{"formula": "La2Cu3Si", "sg": "Pmm2", "xc": "AM05", "conventional cell volume [Å³]": 123.1, "number of formula units Z": 1, "volume per atom [Å³]": 20.51}
{"formula": "W4NiGaC2", "sg": "P-6m2", "xc": "MACE-MPA-0 (machine-learned potential)", "conventional cell volume (Z = 1) [Å³]": 101.1}
{"formula": "Ba4PbSeI2", "sg": "P2/m", "xc": "r²SCAN", "conventional cell volume [Å³]": 355.8, "number of atoms in the cell": 8}
{"formula": "CaScB4", "sg": "P6/mmm, hexagonal", "xc": "PBEsol", "conventional cell volume [Å³]": 64.99, "number of formula units Z": 1, "volume per atom [Å³]": 10.83}
{"formula": "MoCu", "sg": "Pmma, orthorhombic", "xc": "HSE06", "conventional cell volume (4 atoms) [Å³]": 54.65, "volume per atom [Å³]": 13.66}
{"formula": "HgCd2S2Se", "sg": "P3m1, trigonal", "xc": "PBE", "conventional cell volume [Å³]": 165.7, "number of atoms in the cell": 6}
{"formula": "Y3Rh4In7", "sg": "C2/m, monoclinic", "xc": "r²SCAN", "conventional cell volume [Å³]": 597.8, "number of formula units Z": 2}
{"formula": "hcp Ru", "xc": "MACE-MPA-0 (machine-learned potential)", "conventional cell volume [Å³]": 27.73, "number of atoms in the cell": 2, "volume per atom [Å³]": 13.86}
{"formula": "BaSr2Pb3Se6", "sg": "C2/m, monoclinic", "xc": "PBEsol", "conventional cell volume (24 atoms) [Å³]": 722.7}
{"formula": "Sr4Nb3O10", "sg": "I4/mmm, tetragonal", "xc": "r2SCAN+rVV10", "conventional cell volume (Z = 2) [Å³]": 463.8, "volume per atom [Å³]": 13.64}
{"formula": "Cs2Li3GaO4", "sg": "Ibam, orthorhombic", "xc": "r²SCAN", "conventional cell volume (Z = 4) [Å³]": 596.8, "volume per atom [Å³]": 14.92}
{"formula": "SiIn", "sg": "I-4m2", "xc": "PBE", "conventional cell volume [Å³]": 86.50, "number of atoms in the cell": 4}
{"formula": "LuFeB2", "sg": "Pnma, orthorhombic", "xc": "PBE", "conventional cell volume [Å³]": 175.8, "number of formula units Z": 4}
{"formula": "Pd3PtCu4", "sg": "Im-3m, cubic", "xc": "PET-OMAD-S (machine-learned potential)", "conventional cell volume (Z = 2) [Å³]": 208.4}
{"formula": "Mn2Co3NiSi2", "sg": "R3m", "xc": "r²SCAN", "conventional cell volume (hexagonal axes) [Å³]": 267.4, "number of formula units Z": 3}
{"formula": "CuMoO4", "sg": "P2_1/c, monoclinic", "xc": "r2SCAN+U", "conventional cell volume (Z = 8) [Å³]": 771.8}
{"formula": "TaSi3Ge4", "sg": "P-43m", "xc": "PET-OMat-S (machine-learned potential)", "conventional cell volume (8 atoms) [Å³]": 186.1, "volume per atom [Å³]": 23.27}
{"formula": "AcAs", "sg": "Fm-3m", "xc": "r2SCAN+rVV10", "conventional cell volume (Z = 4) [Å³]": 264.2, "volume per atom [Å³]": 33.03}
{"formula": "Ca2FeO3", "sg": "P-3m1", "xc": "HSE06", "conventional cell volume (Z = 1) [Å³]": 74.15, "volume per atom [Å³]": 12.36}
{"formula": "MgTi2Au3", "sg": "P4/mmm, tetragonal", "xc": "r2SCAN+rVV10", "conventional cell volume (Z = 1) [Å³]": 101.5}
{"formula": "GdAl31O48", "sg": "P1, triclinic", "xc": "r²SCAN", "conventional cell volume [Å³]": 680.0, "number of formula units Z": 1}
{"formula": "Sn4TiSe8Te2", "sg": "P3m1", "xc": "r2SCAN+rVV10", "conventional cell volume (15 atoms) [Å³]": 402.1}
{"formula": "TlInSeCl6", "sg": "I-4, tetragonal", "xc": "PBEsol", "conventional cell volume (18 atoms) [Å³]": 462.2, "volume per atom [Å³]": 25.68}
{"formula": "PrNi5", "sg": "P6/mmm, hexagonal", "xc": "r²SCAN", "conventional cell volume (6 atoms) [Å³]": 82.92}